DFT results

tetragonal Cu3Mg2Sc (P4/mmm, #123) was studied in vdW-DF-cx, where its conventional cell volume (Z = 1) equals 94.94 Å³.
tetragonal AgO2Sr (P4/mmm, #123) was studied in PBEsol, where its conventional cell volume (Z = 1) equals 58.00 Å³.
Within LDA, rock-salt CaS is found to have a conventional cell volume of 173.5 Å³, a number of formula units Z of 4 and a volume per atom of 21.69 Å³.
monoclinic HfSe2Te2Ti (Pm, #6) was studied in r2SCAN+rVV10, where its conventional cell volume equals 158.6 Å³ and its number of formula units Z equals 1.
orthorhombic B2NbTi (Amm2, #38) was studied in r2SCAN, where its conventional cell volume (8 atoms) equals 87.92 Å³.
Within SevenNet-l3i5 (machine-learned potential), hexagonal O2Ti (P6222, #180) is found to have a conventional cell volume of 181.9 Å³, a number of formula units Z of 3 and a volume per atom of 20.21 Å³.
Within PBE, tetragonal CoSb2Ti5 (I4/mcm, #140) is found to have a conventional cell volume (Z = 4) of 556.8 Å³.
trigonal Ag2MgPd3 (P-3m1, #164) was studied in HSEsol, where its conventional cell volume equals 93.10 Å³ and its number of formula units Z equals 1.